Computed values

Formula  Space group  Functional  Result
Mo$_{13}$V$_2$  P-1, #2  PBEsol  volume of the unit cell (Z = 1) 224.9 Å³
C₁₂H₁₆Cl₂AgN₄O₈  P1̄  LDA  unit cell volume (Z = 1) 383.8 Å³